DFT results

| Formula | Space group | System | Theory | Remark | Result |
|---|---|---|---|---|---|
| WMoS2Se2 | Pmc2_1 | - | vdW-DF3-opt2 | - | hole effective mass (harmonic mean over directions) 0.859 m_e |
| TbNiGa | Pnma | - | r2SCAN | - | R(450 nm) 46 %; R(550 nm) 54 %; R(633 nm) 56 %; R(650 nm) 56 % |
| CaPt3O6 | Cmmm | C on O's site, site 8p at 0.21 0.37 0, in the growth that favours it most | r²SCAN with HSE06 band edges | further charges may be stable | formation energy at the VBM for charge state 0 4.76 eV |
| SrNi2(AsO4)2 | R-3 | at 300 K | r²SCAN+U | - | lattice thermal conductivity κL of an individual 100 nm crystallite along the a axis 1.9 W/(m·K); κL ∥ b (within one 100 nm grain) 1.9 W/(m·K); c-axis κph within one 100 nm crystallite 1.1 W/(m·K) |
| CaPbIn2O6 | R3 | - | r2SCAN | - | r2SCAN band gap without spin-orbit coupling 1.52 eV |
| Cu4In3Sn3BiSb | Pm | - | r2SCAN | - | formation enthalpy 0.0 eV atom⁻¹ |
| Hf8MoPt2 | C2/m | - | r2SCAN | - | average Hf Bader charge 0.95 e; average Mo Bader charge -2.08 e; average Pt Bader charge -2.75 e |
| CuAsO4 | C2/c | - | Boltzmann equation in r²SCAN+U | - | coherence fraction κC/κL at 300 K (r2SCAN+U, BTE) 2.05 %; κ_lat anisotropy ratio (max/min) at 300 K from BTE calculations using r2SCAN with a Hubbard U correction 2.62; r2SCAN+U BTE phonon thermal conductivity κph in the direction of poorest heat conduction at 300 K 6.90 W/(m·K); r2SCAN+U average phonon linewidth-to-frequency ratio at 300 K 1.2 %; average lattice thermal conductivity at 300 K (r2SCAN+U) 12.07 W/(m·K) |
| Cs3SmP2S8 (1 0 1) | P2_1/c | terminated by Cs (out of CsS), with a half layer of S, S, S (out of CsS), S (out of CsS), 2 P (out of CsP2S), CsS (out of CsP2S), Cs (out of CsS), Sm, 2 S, Cs (out of CsS), 2 S, a half layer of S, S, S (out of CsS) and 2 S beneath | r²SCAN+rVV10 | - | outward relaxation of surface Cs atoms relative to the slab center -0.22 angstrom |
| BiZnO3 | R3 | - | r2SCAN | - | atomic volume 13 Å³ per atom |
| C14H8Br6 | P-1 | - | r²SCAN+rVV10 shifted to the HSE06 gap | - | refractive index in the long-wavelength limit 1.94; optical dielectric constant 3.77; real refractive index (589 nm) 2.03; static electronic birefringence 0.282; 589 nm birefringence 0.370; Abbe no. 13 |
| Ti2RhIrSb2 | Pm | - | r2SCAN | - | E_above_hull 0.0 meV atom⁻¹; cohesive energy (E_coh) 5.44 eV atom⁻¹; density ρ 9.19 g cm⁻³; SOC-corrected formation energy -0.931 eV atom⁻¹ |
| YZr2Co9 | R-3m | - | r2SCAN | - | net magnetic moment μ 1.0 μB/atom |
| TiSi2(010) [Cmcm] covered by CuAu3(100) [Pm-3m] | - | - | r²SCAN+rVV10 | - | ideal work of separation 3.15 J/m2; shortest nearest-neighbour distance across the interface 2.35 angstrom; contact potential 0.688 eV |
| IrBiAs | P2_1/c | - | HSE06 | - | calculated band-gap energy 0.4 eV |
| YBi(PO4)2 | I-4m2 | - | r2SCAN | - | modulus of rigidity (G) 49.1 GPa; Young modulus 132 GPa; Poisson coefficient 0.34; density ρ 5.39 g cm⁻³; bulk modulus under hydrostatic loading 133 GPa; universal anisotropy 4.7 |
| GeO2(110) [P4_2/mnm]/AgCoO2(10-10) [P6_3/mmc] junction | - | - | r²SCAN+rVV10 with HSE06 band edges | - | valence band offset (GeO2 relative to AgCoO2) -2.41 eV; conduction band offset (GeO2 relative to AgCoO2) -1.45 eV |
| RbGaCr2O8 | C2/m | Mg substitutional on Ga (MgGa) | r²SCAN with HSE06 band edges | - | zero-phonon transition energy for electron capture by the q = 0 defect 2.68 eV; relaxation energy E_rel (electron capture, initial charge 0) 0.66 eV; average vibrational quantum for electron capture by a centre of charge 0 65 meV; lower-bound estimate of the Huang–Rhys parameter S for electron trapping in charge state 0 10.2; configuration-coordinate crossing-point barrier for electron capture by the 0 charge state 1.55 eV; PL band maximum ħω_max for radiative capture of a CBM electron in charge state 0 2.03 eV |
| rutile-type CaBr2 | - | - | HSE06 | - | calculated smallest direct gap 5.81 eV; calculated band gap with SOC 5.79 eV |
| IrVSe4 | Cm | - | r²SCAN+rVV10 | - | Fermi-level DOS projected onto Ir 5d orbitals (per eV per Ir atom) 0.013; Fermi-level DOS projected onto V 3d orbitals (per eV per V atom) 0.17; Fermi-level DOS projected onto Se 4p orbitals (per eV per Se atom) 0.047 |
| Y8CuGe5 | I-4 | - | r2SCAN | - | formation enthalpy -0.8 eV atom⁻¹ |
| La2Rh2Zn | Immm | - | r2SCAN | - | electronic density of states at the Fermi level N(EF) 0.75 per eV per atom |
| MgSnTeO6 | P-31c | - | r2SCAN | - | electron DOS mass mde 0.34 m_e; effective density of states at the conduction band edge at 300 K 5.1e+18 cm^-3; ΔE to next CB 1.40 eV; mh* 5.1 m_e; density of states effective mass of holes 12 m_e; Nv at 300 K 1.1e+21 cm^-3 |
| Ni2CoSi | P4/mmm | - | r²SCAN + spin-orbit coupling | - | MAE density 0.74 MJ/m³; magnetocrystalline anisotropy energy 0.19 meV per magnetic atom |